{"compound": "trigonal Ti2Ru2Si", "space_group": "P-3m1, no. 164", "method": "r2SCAN", "cell volume V [Å³]": 832.8, "number of formula units Z": 12, "volume per atom [Å³]": 13.88}
{"compound": "BaCaAg3", "space_group": "Cmcm", "method": "r²SCAN+rVV10", "cell volume V [Å³]": 557.6, "number of atoms in the cell": 20}